{"formula": "strontium tin titanium oxide Sr2SnTiO6", "sg": "No. 25", "xc": "HSE06", "calculated direct band gap [eV]": 4.594}
{"formula": "titanium indium hydride Ti9In3H2", "sg": "No. 166", "xc": "r2SCAN", "formation energy per atom [eV/atom]": -0.28}